Computed values

formula  symmetry  theory  result
Cs4H2ClF  Imma  r2SCAN+rVV10  hole effective mass along the b axis 6.2 mₑ; hole mass parallel to the c-axis 29 mₑ; a-axis hole effective mass 33 mₑ
cerium americium oxide (Ce5Am2O13)  R3m  HSE06 hybrid DFT  computed band gap 0.00 eV